Simulation summary

(101̄0)-oriented ZnO surface in No. 186, ZnO-terminated, with Zn₂O₂ beneath | r²SCAN | surface energy γ 1.2 J m⁻²
SmF₃ in No. 62, electrons as charge carriers | HSE | S (600 K, doping 1e+18 cm⁻³) -755 uV/K | S (600 K, doping 1e+19 cm⁻³) -557 uV/K | S (600 K, doping 1e+20 cm⁻³) -360 uV/K | S (600 K, doping 1e+21 cm⁻³) -172 uV/K
V₂Zn₂CuO₈ in No. 2 | r2SCAN+U | Λ_50 (r2SCAN+U phonon BTE, 300 K) 37.9 nm | four-phonon contribution to the total scattering rate of heat-carrying phonons at 300 K (BTE, r2SCAN+U) 9.0 %
M-TaYO₄ in No. 15, neutral O vacancy defect, 8f (0.24, 0.47, 0.21), under oxygen-rich growth conditions | r²SCAN | E_f (unrelaxed) 6.47 eV | net magnetic moment change Δμ 0.0 Bohr magnetons
EuZn in Pm-3m | r²SCAN | 400–700 nm absorption cross section per volume of a sphere in water in the small-particle limit 22 μm²/μm³ | 700–1350 nm absorption cross section per volume of a sphere in water in the small-particle limit 6.6 μm²/μm³
L12 Ir₃Ti, Ir-site Fe, 1 of 24 replaced | r²SCAN | density of states within about 0.4 eV of the Fermi energy 0.677 states/eV per atom | spin polarization near E_F -0.95 % | net spin magnetisation per cell 2.651 Bohr magnetons | maximum local spin moment 2.981 Bohr magnetons
AlCu₂Ba in No. 194 | PET-OMat-S (machine-learned potential) (remark: without LO-TO splitting) | highest-frequency Γ mode without LO–TO splitting 296 1/cm
tetragonal BaO2 in I4/mmm | r²SCAN | electronic dielectric permittivity ε_el (r2SCAN meta-GGA) 3.36
NbInMg₂O₆ in No. 146 | r²SCAN | Kurtz–Perry effective second-harmonic generation coefficient d_KP 3.44 pm/V | max. d_SHG (all polarizations parallel) 6.14 pm/V | Miller's ratio 0.107 pm/V
a-Hf₀.₇Al₀.₃O₁.₈₅/GaN insulator-semiconductor interface | r2SCAN with hybrid band edges (remark: a learned potential made the glass) | valence band discontinuity ΔE_v (positive if higher in GaN) 0.964 eV
(0001)-oriented SnPt₂Cs surface in No. 194 | r²SCAN | work function 1.6 eV
Al₄FeHf in No. 51 | r²SCAN | largest magnetic moment from the spin density integrated over an atomic sphere 0.86 Bohr magnetons
MnBaO₂Cl in No. 63 | r2SCAN+U shifted to the HSE06 gap | static refractive index n(0) 1.80 | high-frequency dielectric constant 3.26 | n(589 nm) 1.84 | Δn (long-wavelength limit) 0.187 | birefringence at 589 nm 0.207 | Abbe number (ν_d) 35
RuBiCaO₆ in No. 163 | r²SCAN | square root of the per-axis mean-square displacement (MSD) of Ca at 298 K 0.087 Å | square root of the per-axis mean-square displacement (MSD) of Bi at 298 K 0.076 Å | square root of the per-axis mean-square displacement (MSD) of Ru at 298 K 0.071 Å | square root of the per-axis mean-square displacement (MSD) of O at 298 K 0.091 Å
TaHf₃Se₆Te₂ in No. 10 | mBEEF (remark: doubtful: it includes the strain energy of another functional's geometry) | E_form -1.1 eV per atom
Ca3Ni6Ge2 in Im-3m | r²SCAN | bulk modulus 94.1 GPa
Nb₃TiO₄ in No. 223 | r²SCAN | atomic volume 12 Å³ per atom
FeCu5Al2 in P4/mmm | r²SCAN | E_form -0.1 eV per atom
a-In₀.₆₄Sn₀.₂₉Ga₀.₀₇O₁.₆₅ | r2SCAN+rVV10 (remark: a learned potential made the glass) | average BEC of Ga 3.04 e | average BEC of In 3.29 e | average BEC of O -2.12 e | average BEC of Sn 4.01 e
SnNiSb in No. 31, Ni-site Pd, 1 of 8 replaced | r²SCAN | density of states within about 0.4 eV of the Fermi energy 0.336 states/eV per atom
C₁₄H₁₄N₄S₂ in No. 14 | HSE | calculated band gap E_g 2.8 eV
RuCuO₄ in No. 30 | r²SCAN | rigidity modulus 82.7 GPa | tensile modulus 217 GPa | Poisson's ratio σ 0.31 | crystallographic density D_x 6.34 g cm⁻³ | bulk modulus 191 GPa | elastic anisotropy (universal index) 0.14
CeLa₃Na₄Se₈ in No. 166 | r2SCAN+rVV10 shifted to the HSE06 gap | direct absorption edge (α = 1 μm⁻¹) 4.56 eV | calculated optical absorption onset relative to E_g 1.74 eV | direct absorption edge (α = 10 μm⁻¹) 4.83 eV | direct optical absorption coefficient α at λ = 589 nm 0.00 per μm | ideal solar cell efficiency η (thickness L = 0.5 μm, direct absorption) 1.9 %
Ba8Sr2Zn in Immm | r²SCAN | principal component of the electric field gradient at the strontium site 2.88 ×10²¹ V/m² | η of the EFG at Sr 0.69 | magnitude of C_Q(Sr) 21.3 MHz | highest-frequency Sr NQR line 3.40 MHz | principal component of the electric field gradient at the zinc site -4.18 ×10²¹ V/m² | η of the EFG at Zn 0.74